{"compound": "CdS2O6F2", "space_group": "P-3", "method": "r2SCAN+rVV10 shifted to the HSE06 gap", "long-wavelength index of refraction": 1.54, "optical permittivity ε_opt": 2.37, "index of refraction n for 589 nm light": 1.55, "birefringence in the long-wavelength limit": 0.056, "589 nm birefringence": 0.059, "Abbe coefficient": 80}